Calculated properties

| Crystal | Space group | Functional | Result |
|---|---|---|---|
| Co<sub>3</sub>Fe | Pm-3m | GGA-PBEsol | cell volume V (4 atoms) 42.40 Å³ |
| CaS<sub>3</sub> | Aea2 | vdW-DF3-opt2 | cell volume V (16 atoms) 346.0 Å³ |
| PtAu | Cmmm | DFT-LDA | cell volume V 63.06 Å³; number of formula units Z 2 |
| GaAlP<sub>2</sub> | P3m1 | rSCAN | cell volume V 82.11 Å³; number of formula units Z 1; volume per atom 20.53 Å³ |